DFT results

glassy Te₃₈Ge₃₁Sb₂₃As₈ / r2SCAN+rVV10 (remark: a learned potential made the glass) / vibrational entropy at 300 K: 5.45 k_B per atom / zero-point vibrational energy: 21.3 meV/atom
glassy B₂O₃-SiO₂ (molar ratio 35.1:64.9) / r2SCAN+rVV10 (remark: a learned potential made the glass) / vibrational entropy at 300 K: 1.65 k_B per atom / zero-point vibrational energy: 117 meV/atom